With r2SCAN+rVV10, we obtain for CaLa₂TiO₆ [R-3] a cell volume V (hexagonal axes, 30 atoms) of 403.2 Å³.
Calculations on WNb2Ge2Si4 [C2/m] with r²SCAN yield a cell volume V of 265.6 Å³ and a number of atoms in the cell of 18.
Calculations on BaSiP2 [C2/c] with r2SCAN+rVV10 yield a cell volume V of 840.6 Å³, a number of formula units Z of 8 and a volume per atom of 26.27 Å³.
Calculations on BaPb [P6₃/mmc] with vdW-DF-C09 yield a cell volume V of 172.7 Å³ and a number of formula units Z of 2.